Task: estimate the OFR2 result for MgCu5 [P-62m, hexagonal].
Answer: volume of the unit cell (Z = 1) 73.79 Å³